Computed values

Bi2Te2S [P2_1/m], mobile electrons by r2SCAN with spin–orbit coupling (remark: The undoped crystal's own electrons and holes change the coefficient by 10 μV/K or more up to 10¹⁹ per cm³ at 300 K, up to 10²⁰ at 600 K and up to 10²⁰ at 900 K, and the second set's often at heavier doping and lower temperature too. Those values hang on the gap, and on giving electrons and holes the same relaxation time. r2SCAN usually makes a gap too narrow. HSE06 gives these bands a gap of 0.18 eV) → Seebeck coefficient (1e+18 cm⁻³ doping, 300 K) -182 uV/K, Seebeck coefficient (1e+19 cm⁻³ doping, 300 K) -181 uV/K, Seebeck coefficient (1e+20 cm⁻³ doping, 300 K) -108 uV/K, Seebeck coefficient (1e+21 cm⁻³ doping, 300 K) -22 uV/K
ThAg2Tl2Se4 [C2/m] by r2SCAN meta-GGA → elastic shear modulus 16 GPa, modulus of elasticity 42 GPa
LaPdPtGe2 [P4/nmm] by r2SCAN meta-GGA → D(EF) 0.50 per eV per atom
Pt2FeMn [P4/mmm] by r2SCAN meta-GGA → net magnetization 0.00 Bohr magnetons per atom
Hg3SeS2 [Cc], holes by r2SCAN with spin–orbit coupling (remark: The undoped crystal's own electrons and holes change the coefficient by 10 μV/K or more up to 10¹⁹ per cm³ at 300 K, up to 10²⁰ at 600 K and up to 10²⁰ at 900 K, and the second set's often at heavier doping and lower temperature too. Those values, of which some even have their sign reversed, hang on the overlap, and on giving electrons and holes the same relaxation time. r2SCAN can close a real gap) → Seebeck coefficient (1e+18 cm⁻³ doping, 600 K) -33 uV/K, Seebeck coefficient (1e+19 cm⁻³ doping, 600 K) 20 uV/K, Seebeck coefficient (1e+20 cm⁻³ doping, 600 K) 208 uV/K, Seebeck coefficient (1e+21 cm⁻³ doping, 600 K) 95 uV/K
CsH2BrF8 [C2/m] by r2SCAN shifted to the HSE06 gap → refractive index n along [010] at λ = 589 nm 1.59, index of refraction at 589 nm along a principal axis tilted 16° from a 1.60, principal refractive index at 589 nm (axis inclined 30° to c) 1.62
MoHfC2(10-12) surface [P6_3/mmc] by r2SCAN meta-GGA → E_surf 2.67 J m⁻²
wurtzite copper(I) iodide [P6_3mc], mobile electrons by r2SCAN with spin–orbit coupling → peak thermoelectric power factor per relaxation time at room temperature 1.7 ×10¹⁰ W/(m K² s), peak thermoelectric power factor per relaxation time at 600 K 4.7 ×10¹⁰ W/(m K² s), peak thermoelectric power factor per relaxation time at 900 K 8.5 ×10¹⁰ W/(m K² s)